Simulation summary

According to r2SCAN, the (112) Ag3Pd surface in I4/mmm has a work function φ of 4.51 eV. At the r2SCAN level, the (111) V2NbO7 surface in Pa-3 (terminated by 3 O over 3 O and 3 V) shows a work function φ of 6.07 eV. At the r2SCAN level, the (311) Mo4GaTe4Se4 surface in F-43m (terminated by Mo over 2 Se and Mo) shows a work function φ of 4.11 eV. At the r2SCAN level, the (001) β-tantalum surface in P-421m (terminated by half a layer of Ta over 11 Ta) shows a work function φ of 3.92 eV. Experimentally, Ta (Im-3m) has a work function of 4.15 eV (single crystal, (001) face). At the BLYP level, the (110) AlCo8 surface in I4/mmm (10.5 Å film) shows a work function φ of 3.88 eV. According to LDA, the (001) surface of W2Mo in Cmcm (11.1 Å film) has a work function φ of 4.54 eV.